First-principles data

When orthorhombic TiNb14Ir [Cmmm] is calculated with DFT-r2SCAN, the field gradient Vzz (Ti) is 3.35 ×10²¹ V/m², the field gradient's asymmetry (Ti) is 0.44, the quadrupole coupling size (Ti) is 20.0 MHz and the highest NQR line (Ti) is 4.20 MHz.
We ran optB86b-vdW on zinc-blende InP [F-43m] (+4.5% shear strain between [001] and [110]) and found that its hole mass (harmonic mean over directions) is 0.093 m_e, its energy relative to the unstrained cell is 6.734 meV/atom and its shear stress is 1.846 GPa. As measured, unstrained InP (F-43m) has a hole mass of 0.56 m_e (300 K).
When Cs2NaFeCl6 double perovskite [Fm-3m] ([001], [110] shear strain component = +2.25%) is calculated with MACE-MPA-0 (machine-learned potential), the lowest optical phonon at the zone centre (negative if imaginary) is 29.77 cm⁻¹.
We ran DFT-r2SCAN on orthorhombic Ni3Sb [Pmmn] (remark: metallic, and in good metals electrons carry most of the heat) and found that its bulk over shear modulus is 3.26, its longitudinal sound speed is 5.19 km/s, its transverse sound speed is 2.42 km/s, its mean sound speed is 2.72 km/s, its Debye temperature is 349 K and its minimum lattice thermal conductivity is 1.0 W/(m K).
When holes in Ag2CdSnTe4 [I-42m] is calculated with r2SCAN + SOC (remark: The undoped crystal's own electrons and holes change the coefficient by 10 μV/K or more up to 10¹⁹ per cm³ at 300 K, up to 10¹⁹ at 600 K and up to 10²⁰ at 900 K, and the second set's often at heavier doping and lower temperature too. Those values, of which some even have their sign reversed, hang on the gap, and on giving electrons and holes the same relaxation time. r2SCAN usually makes a gap too narrow. HSE06 gives these bands a gap of 0.38 eV), the highest power factor over relaxation time (300 K) is 4.6 ×10¹⁰ W/(m K² s), the highest power factor over relaxation time (600 K) is 18 ×10¹⁰ W/(m K² s) and the highest power factor over relaxation time (900 K) is 36 ×10¹⁰ W/(m K² s).
We ran DFT-r2SCAN on monoclinic NaLiRuF6 [C2/c] and found that its electron density of states mass is 24 m_e, its effective density of conduction states at 300 K is 3e+21 per cm³, its distance to the next conduction band of its spin is 0.00 eV, its distance to the conduction bottom of the other spin is 1.83 eV, its hole mass is 49 m_e and its hole density of states mass is 20 m_e.
When B vacancy in Ca2SiB2O7 [P-421m] (in the growth that favours it most) is calculated with r2SCAN with HSE06 band edges (remark: further charges may be stable), the formation energy with Fermi level in mid gap is 1.68 eV.
We ran r2SCAN+rVV10 on a-Ge0.23Sb0.31P0.07Se0.39 (remark: a learned potential made the glass; its conductivities tend to be high) and found that its Cahill-Pohl minimum thermal conductivity at 300 K is 0.34 W/(m K), its Cahill-Pohl minimum thermal conductivity at high temperature is 0.34 W/(m K), its longitudinal speed of sound is 2.71 km/s and its transverse speed of sound is 1.49 km/s.
We ran DFT-PBEsol on tetragonal Sc2ZrZn [P4mm] and found that its elastic constant C13 is 66.67 GPa, its elastic constant C33 is 92.71 GPa, its elastic constant C44 is 53.09 GPa, its Drude plasma energy (mean over directions) is 2.860 eV, its Drude plasma energy (in the basal plane) is 2.997 eV and its Drude plasma energy (along c) is 2.566 eV.
We ran DFT-r2SCAN on SrPtP2O7 [Imma] and found that its shear modulus is 32.8 GPa, its Young's modulus is 85.3 GPa, its Poisson ratio is 0.30, its density is 5.03 g/cm³, its hydrostatic bulk modulus is 67.6 GPa and its universal anisotropy index is 0.88.
When tetragonal SrIr2In2 [I4/mmm] is calculated with PBEsol + SOC, the superconducting temperature at other mu star (0.10) is 0.00 K and the superconducting temperature at other mu star (0.16) is 0.00 K.
We ran r2SCAN+rVV10 on a-Zn0.43Sn0.37In0.2O1.47 (remark: a learned potential made the glass; this method failed its lab check; its conductivities tend to be low) and found that its Allen-Feldman thermal conductivity (100 K) is 0.452 W/(m K), its Allen-Feldman thermal conductivity (150 K) is 0.594 W/(m K), its Allen-Feldman thermal conductivity (200 K) is 0.692 W/(m K), its Allen-Feldman thermal conductivity (250 K) is 0.759 W/(m K), its Allen-Feldman thermal conductivity (400 K) is 0.861 W/(m K) and its Allen-Feldman thermal conductivity (500 K) is 0.891 W/(m K).
When mobile electrons in tetragonal Ba2HfTiO6 [P4mm] is calculated with HSE06 + SOC, the Seebeck coefficient at 300 K (doping 1e+18 per cm³) is -491 μV/K, the Seebeck coefficient at 300 K (doping 1e+19 per cm³) is -295 μV/K, the Seebeck coefficient at 300 K (doping 1e+20 per cm³) is -124 μV/K and the Seebeck coefficient at 300 K (doping 1e+21 per cm³) is -40 μV/K.
We ran DFT-r2SCAN on Cu4SbP10 [R3m] and found that its shear modulus is 52.9 GPa, its Young's modulus is 131 GPa, its Poisson ratio is 0.24, its density is 4.21 g/cm³, its hydrostatic bulk modulus is 81.8 GPa and its universal anisotropy index is 0.61.
We ran PET-OMAD-S (machine-learned potential) on NbVW2 [Fm-3m] and found that its longitudinal speed of sound in a polycrystal is 4.715 km/s, its transverse speed of sound in a polycrystal is 2.105 km/s and its elastic Debye temperature is 284.1 K.
We ran r2SCAN+U on Mg30NiMnO32 [P4/mmm] and found that its mean Bader basin volume (Mg) is 4.5 Å³, its mean Bader basin volume (Ni) is 8.7 Å³, its mean Bader basin volume (Mn) is 8.9 Å³ and its mean Bader basin volume (O) is 14.0 Å³.
We ran DFT-r2SCAN on monoclinic Zr3Pt4Zn2 [C2/m] and found that its energy of formation is -0.92 eV/atom.
We ran r2SCAN + SOC on orthorhombic Cu2SnO3 [Imm2] (remark: The undoped crystal's own electrons and holes change the coefficient by 10 μV/K or more up to 10²¹ per cm³ at 300 K, up to 10²¹ at 600 K and up to 10²¹ at 900 K, and the second set's often at heavier doping and lower temperature too. Those values, of which some even have their sign reversed, hang on the overlap, and on giving electrons and holes the same relaxation time. r2SCAN can close a real gap. HSE06 gives these bands no gap) and found that its undoped Seebeck coefficient (c, 300 K) is -55 μV/K, its undoped Seebeck coefficient (c, 600 K) is -51 μV/K and its undoped Seebeck coefficient (c, 900 K) is -57 μV/K.
When mobile electrons in tetragonal Ba3Sn2O7 [I4/mmm] is calculated with r2SCAN + SOC, the Seebeck coefficient at 300 K (doping 1e+18 per cm³) is -373 μV/K, the Seebeck coefficient at 300 K (doping 1e+19 per cm³) is -186 μV/K and the Seebeck coefficient at 300 K (doping 1e+20 per cm³) is -59 μV/K.
We ran DFT-r2SCAN on demartinite (K2SiF6) and found that its energy above hull is 0.0 meV/atom, its cohesive energy is 4.71 eV/atom and its density is 2.95 g/cm³. In the lab, K2SiF6 (cubic, Fm-3m) shows a density of 2.67 g/cm³ (290 K).
When monoclinic Zr4Pt2In5 [P2/m] is calculated with DFT-r2SCAN, the shear modulus is 50.1 GPa, the Young's modulus is 128 GPa, the Poisson ratio is 0.28, the density is 9.38 g/cm³, the hydrostatic bulk modulus is 94.3 GPa and the universal anisotropy index is 0.94.
We ran r2SCAN+rVV10 with HSE06 band edges on Pbcm CaNb2O4(100) on a P4/nmm AgLaOS(001) substrate and found that its valence offset (film less substrate) is 0.124 eV and its conduction offset (film less substrate) is -0.177 eV.
When tetragonal MgIr2Al [P4/mmm] is calculated with DFT-r2SCAN, the resistivity times mean free path along worst axis is 12.2 ×10⁻¹⁶ Ω m².
We ran DFT-r2SCAN on monoclinic CaRuF5 [P2_1/c] and found that its Neel temperature is 3.3 K, its mean field temperature is 7.4 K, its Curie Weiss temperature is -6.6 K, its magnon bandwidth is 4.0 meV, its fastest magnon speed is 2.1 km/s and its slowest magnon speed is 0.54 km/s.
When tetragonal HfTaAl2 [P4/mmm] is calculated with DFT-r2SCAN, the quadrupole coupling size (Ta) is 1076 MHz, the highest NQR line (Ta) is 231 MHz, the field gradient Vzz (Al) is -2.68 ×10²¹ V/m², the field gradient's asymmetry (Al) is 0.04, the quadrupole coupling size (Al) is 9.49 MHz and the highest NQR line (Al) is 2.84 MHz.
When a Be dopant on a B site in monoclinic Sr3B2S6 [C2/c] (growth conditions giving the lowest defect formation energy) is calculated with r2SCAN with HSE06 band edges, the formation energy with Fermi level in mid gap is 0.46 eV.
When monoclinic Sn2PbSi [C2] is calculated with DFT-r2SCAN, the volume is 32.3 Å³/atom.
We ran the study of adsorption in HSE06 (starting from r2SCAN+rVV10's structures) on the (1 1 0) surface plane of orthorhombic AgCd2GaS4 [Pmn2_1] and found that its adsorption energy of CO by HSE06 is -0.24 eV.
When arsenopyrite-type RuSbTe is calculated with DFT-r2SCAN, the bulk modulus is 114 GPa.
When tetragonal Cr5Ir [P4/mmm] is calculated with DFT-r2SCAN, the interband ε2 (3 eV) is 25 and the interband ε2 (5 eV) is 13.
When spinel Lu2MgSe4 is calculated with r2SCAN+rVV10, the rms displacement along one axis at 298 K (Lu) is 0.101 Å, the rms displacement along one axis at 298 K (Mg) is 0.109 Å and the rms displacement along one axis at 298 K (Se) is 0.100 Å.
When interstitial P in Sr3PdAs2 [Pnma] is calculated with a hydrogen-like model (on r2SCAN+rVV10's band mass) (remark: a hydrogen-like estimate), the defect's acceptor level, above the valence-band top is 0.02 eV and the defect's deepest level, from the nearer band edge is 0.02 eV.